{"formula": "Ni6Au2SnPb11", "sg": "Pm", "xc": "PET-OMat-S (machine-learned potential)", "conventional cell volume [Å³]": 462.3, "number of atoms in the cell": 20}
{"formula": "Cu2MoTe5", "sg": "P-1", "xc": "r2SCAN+rVV10", "unit cell volume [Å³]": 2120, "number of atoms in the cell": 80, "volume per atom [Å³]": 26.50}
{"formula": "CoCuSn2", "sg": "I-4m2", "xc": "HSE06 hybrid DFT", "remark": "doubtful", "cell volume (8 atoms) [Å³]": 146.6}
{"formula": "Ba3Y2MoO9", "sg": "P-1", "xc": "r2SCAN meta-GGA", "cell volume (30 atoms) [Å³]": 462.6}
{"formula": "Al6C3As2", "sg": "R-3m", "xc": "MACE-MPA-0 (machine-learned potential)", "unit cell volume (hexagonal axes) [Å³]": 495.4, "number of atoms in the cell": 33}
{"formula": "BiSnTe", "sg": "P3m1", "xc": "r2SCAN+rVV10", "unit-cell volume [Å³]": 200.5, "number of atoms in the cell": 6}
{"formula": "SrMg3PbN4", "sg": "Cm", "xc": "r2SCAN meta-GGA", "cell volume V (18 atoms) [Å³]": 263.5}
{"formula": "BiVS4", "sg": "P-6m2", "xc": "DFT-LDA", "remark": "doubtful", "conventional cell volume [Å³]": 113.7, "number of atoms in the cell": 6}